Computed values

Crystal & Symmetry & Method & Maximum ρλ over the transport axes [×10⁻¹⁶ Ω m²] \\
\hline
Zn$_{3}$Zr$_{12}$Sc & P4/mmm & r²SCAN & 26.4 \\
Rh$_{6}$LaGeSb$_{3}$ & P$\bar{6}$m2 & r²SCAN & 20.1 \\